Calculated properties

K2TcCl6 (space group Fm-3m, #225) was studied in HSE06+D3, where its calculated energy band gap equals 3.01 eV.
Within rev-vdW-DF2, BNI (space group Aem2, #39) is found to have a calculated energy band gap of 0.62 eV.